RuRhSr2O6 (space group R-3, No. 148), (10-11) slab, terminated by a half layer of Rh over O, from the bulk band edges by r²SCAN => surface ionization potential 4.06 eV
HoPo (space group Fm-3m) by r²SCAN+rVV10 => small-sphere absorption in water over the 400–700 nm range 24 μm²/μm³, small-sphere absorption in water over the 700–1350 nm range 15 μm²/μm³
molybdenite (MoS2) (space group P63/mmc, No. 194), N-vacancy pair (N_S–v_Mo) by r²SCAN (remark: N_S–v_Mo can rearrange into a lower defect) => binding energy (energy cost of separating the pair) for (N_S-v_Mo)[0] formed from N_S[0] + v_Mo[0] 0.12 eV
Ni6Fe5Ge (space group Immm, No. 71) by r²SCAN => net magnetic moment μ 1.50 μB/atom
TlSbF8 (space group Amm2, No. 38) by HSE06 => volume per atom 14.0 A^3/atom
ZnCoHf (space group Cmcm, No. 63) by PBEsol => frequency of the lowest Γ-point optical mode (negative values denote imaginary frequencies) 120.8 cm⁻¹
Y2LaAs3 (space group P-3m1, No. 164) by r²SCAN+rVV10 => As 4p orbital occupancy per atom 4.0, occupied As 4p band centre relative to EF -2.02 eV
GaCa3N3 (space group P63/m, No. 176) by r²SCAN => energy separation ΔE to the next valence band 0.04 eV
Ni4Zr3Si3Ge (space group Imm2, No. 44), (001) biaxial strain, ε = -3% by r²SCAN => volume per atom 13.8 A^3/atom
24R-ZnS (space group R3m) by r²SCAN => ab-plane hole mass 1.0 m₀, m*h,∥c 1.5 m₀ [lab value: ZnS (wurtzite, P63mc): hole mass 1.4 m_e (along c, A valence band); ZnS (α, P63mc): hole mass 0.5 m_e (in the basal plane)]
Pb5SrS6 (space group C2/m, No. 12) by r²SCAN+rVV10 => volume per atom 26.4 A^3/atom
PtP2S6 (space group C2), Se on S's site, site 4c at 0.24 0.16 0.24, in the growth that favours it most by r²SCAN+rVV10 with HSE06 band edges (remark: further charges may be stable) => formation energy at the VBM for charge state +2 0.50 eV, formation energy at the VBM for charge state +1 0.26 eV, formation energy at the VBM for charge state 0 0.18 eV
SnHgCu2S4 (space group Pmn21, No. 31) by r²SCAN => averaged Cu self-IFC 58 N/m, averaged Hg self-IFC 65 N/m, averaged Sn self-IFC 200 N/m, averaged S self-IFC 131 N/m
CrNiBaS3 (space group Cmcm, No. 63) by r²SCAN + SOC => spin magnetization 0.19 T
Mg2Pt4Ga3 (space group Cmce) by r²SCAN => unscreened Drude plasma energy 4.21 eV, lowest principal unscreened plasma frequency 3.62 eV, first (lowest) plasmon energy 15.14 eV, plasmonic quality factor −ε1/ε2 at 633 nm 0.73, solar absorptance αs (opaque) 32 %, visible transmittance T_vis at a film thickness of 10 nm 31 %
Rh2CoLaB (space group P4/mmm, No. 123) by r²SCAN => saturation magnetisation μ_0M_s 0.14 T, P(EF) -71 %
CaPtGe2 (space group Cmcm) by r²SCAN => average Bader volume per Ca atom 13.5 Å^3, average Bader volume per Pt atom 24.8 Å^3, average Bader volume per Ge atom 20.2 Å^3
CaPb2O2Br2 (space group C2/m) by r²SCAN+rVV10 => calculated rate of change of the minimum vertical gap with the natural logarithm of volume 1.77 eV, bulk modulus of elasticity 26.1 GPa
BiNi2Sc5 (space group I4/mcm, No. 140), neutral missing Ni atom, 32 atoms/cell by PBEsol+DMFT => largest screened d-shell local moment in the paramagnetic phase 0.041 μB, instantaneous d-shell moment (maximum over sites) 1.033 μB
Zn2HgBeMg2Te6 (space group C2, No. 5) by r²SCAN => calculated electronic band gap 1.68 eV
Ge2P2S6 (space group Pc, No. 7) by r²SCAN (remark: signs depend on the cell's orientation) => second harmonic generation (SHG) coefficient d11 18.2 pm/V, second harmonic generation (SHG) coefficient d12 8.62 pm/V, second harmonic generation (SHG) coefficient d33 8.55 pm/V, second harmonic generation (SHG) coefficient d13 5.10 pm/V, second harmonic generation (SHG) coefficient d31 3.82 pm/V, second harmonic generation (SHG) coefficient d32 2.75 pm/V
Os6Y2Ba2LiSi6 (space group I4/mmm, No. 139) by r²SCAN => net magnetic moment μ 0.00 μB/atom
Tl3RhF7 (space group P1) by r²SCAN+rVV10 => electron m* at 6° relative to [101] 2.8 m₀, effective mass of electrons (7° from the normal to the a–c plane) 19 m₀, electron m* at 15° relative to [10−1] 42 m₀
GaInCu2S4 (space group I-4, No. 82) by r²SCAN + SOC (remark: The undoped crystal's own electrons and holes change the coefficient by 10 μV/K or more up to 10¹⁹ per cm³ at 900 K, and the second set's often at heavier doping and lower temperature too. Those values hang on the gap, and on giving electrons and holes the same relaxation time. r2SCAN usually makes a gap too narrow. HSE06 gives these bands a gap of 1.67 eV) => a-axis Seebeck coefficient αa (undoped, T = 600 K) -489 μV K⁻¹, a-axis Seebeck coefficient αa (undoped, T = 900 K) -319 μV K⁻¹, thermoelectric power of the undoped crystal parallel to the c axis at 600 K -458 μV K⁻¹, thermoelectric power of the undoped crystal parallel to the c axis at 900 K -294 μV K⁻¹
SrScAs (space group P4/nmm) by HSE06 => volume per atom 29.6 A^3/atom
Ag5Al7 (space group Cmmm), Sn substituting for Al (next to 7 Ag and 5 Al), 14.3% Sn by rev-vdW-DF2 => density of states within about 0.4 eV of the Fermi energy 0.295 states/eV per atom
Eu3S2F4 (space group I4/mmm, No. 139) by r²SCAN => volume scaling exponent of the magnetic moment 0.10, bulk modulus of elasticity 89.8 GPa
Pt2TiZrSi2 (space group P-4m2, No. 115), ε_biax = -2.4% in the (100) plane, all other strains zero by r²SCAN+D3(BJ) => calculated minimum vertical band gap 1.332 eV
Na2SnGeP2 (space group Pmc21) by HSE06 => calculated electronic band gap 1.07 eV
spinel Co3S4 by AM05 => site-resolved spin magnetic moment of Co 0.00 μB
La2C2F (space group C2/c, No. 15) by r²SCAN => smallest carbon–carbon separation d_min 1.36 Å, first-neighbor distance r(La–C) 2.45 Å, first-neighbor distance r(La–F) 2.64 Å
ZrAsSe (space group Immm, No. 71) by r²SCAN => frequency of the lowest Γ-point optical mode (negative values denote imaginary frequencies) 104.2 cm⁻¹